Simulation summary

Compound, Symmetry, System, Method, Remark, Result
"interface between Y5Si3 and Si(111), with segregated Li", -, -, r²SCAN with HSE06 band edges, this method failed its lab check, electron barrier 0.18 eV; hole barrier 0.93 eV
CaNiF6, R-3, "temperature: 300, grain: 20", Boltzmann equation in r²SCAN+U+rVV10, -, "mean width of the phonons, as a share of their frequency, at 300 K by the Boltzmann equation in r2SCAN+U 8.74 %"
GaAl2B2N5, Imm2, at a pressure of 2 GPa, DFT-PBEsol, without LO-TO splitting, highest zone-center phonon 992 cm-1
MgScHfTiO6, R3, (0001)-oriented surface, DFT-r2SCAN, may be polar, surface energy 1.19 J/m2